First-principles data

## (110) Rb₂NaSbSe₄ surface (I-42m, No. 121)
the study of adsorption in HSE06+D4 (starting from r2SCAN+rVV10's structures) results
adsorption energy ΔE_H calculated with HSE06+D4: 0.69 eV